Compound  Space group  Functional  Result
VO2F  P1  DFT-r2SCAN  hole effective mass mh* at 17° from the b* axis 2.1 m_0; hole eff. mass (3° from [101]) 4.6 m_0; mh* (25° from a*) 37 m_0
SrCaNF  R3m, No. 160  GW (G0W0 from r2SCAN)  theoretical smallest valence-to-conduction band separation at the same k-point 3.23 eV; quasiparticle weight at the valence band maximum 0.74; Z(CBM) 0.82; theoretical band gap with SOC 3.22 eV; theoretical direct gap Eg,dir with spin-orbit coupling included 3.22 eV
Ca2SnO4(101) (Pbam) grown on GaAs(110) (F-43m)  -  r2SCAN+rVV10 with HSE06 band edges  Ev(Ca2SnO4) - Ev(GaAs) -2.74 eV; Ec(Ca2SnO4) - Ec(GaAs) 0.427 eV
CdGaSbS  R3m, No. 160  DFT-HSE06  volume per atom 27.3 Å3/atom